Calculated properties

Compound & Symmetry & Case & Functional & Total energy with respect to the P42/mnm structure [meV/atom] \\
\hline
CO2 & P42/mnm & started as P41212 & HSE06+D3 & -0.17 \\